DFT results

* LaPdAsO [P4/nmm]: r2SCAN unit-cell volume (8 atoms) 149.8 Å³
* Fe₃Ni₂ [P3̄m1, no. 164]: MACE-MPA-0 (machine-learned potential) unit cell volume (Z = 1) 65.78 Å³
* NiO(OH) [P2₁/c, no. 14]: r2SCAN+U unit cell volume 118.4 Å³, number of formula units Z 4
* InSe [P6₃/mmc, no. 194]: r2SCAN unit cell volume (Z = 2) 101.7 Å³